DFT results

tetragonal FeCuO [P4/nmm, tetragonal]
functional: LDA+U
remark: not the ground state
electronic DOS in a window of about ±0.2 eV centered on the Fermi energy: 0.449 states/eV per atom
degree of spin polarisation around EF: -56.06 %
maximum site-projected spin moment: 3.746 μ_B

tetragonal TiNb [P4/nmm, tetragonal]
functional: OFR2
electronic DOS in a window of about ±0.2 eV centered on the Fermi energy: 1.660 states/eV per atom
mean Fermi speed: 3.257 10⁵ m/s

rhombohedral Ga2Al2N3P [R3m, rhombohedral], +1% biaxial strain in the (0001) plane, other dimensions held
functional: DFT (LDA)
electronic DOS in a window of about ±0.2 eV centered on the Fermi energy: 0.079 states/eV per atom

GdHgGa [P63/mmc]
functional: DFT-r2SCAN
electronic DOS in a window of about ±0.2 eV centered on the Fermi energy: 0.364 states/eV per atom
degree of spin polarisation around EF: 2.05 %
maximum site-projected spin moment: 6.947 μ_B

tetragonal CaCrMnP2 [I-4m2, tetragonal]
functional: vdW-DF2
electronic DOS in a window of about ±0.2 eV centered on the Fermi energy: 0.502 states/eV per atom
degree of spin polarisation around EF: -1.16 %
maximum site-projected spin moment: 1.728 μ_B

orthorhombic V5Fe [Cmmm, orthorhombic]
functional: WC
electronic DOS in a window of about ±0.2 eV centered on the Fermi energy: 1.020 states/eV per atom

rhombohedral As4Te3 [R-3m, rhombohedral], -0.8% biaxial strain in the (0001) plane
functional: OFR2
remark: doubtful
electronic DOS in a window of about ±0.2 eV centered on the Fermi energy: 0.104 states/eV per atom

orthorhombic MoFeIr2 [Pmmm, orthorhombic]
functional: DFT (LDA)
remark: not the ground state
electronic DOS in a window of about ±0.2 eV centered on the Fermi energy: 0.851 states/eV per atom
mean Fermi speed: 3.907 10⁵ m/s
degree of spin polarisation around EF: 5.08 %
maximum site-projected spin moment: 2.244 μ_B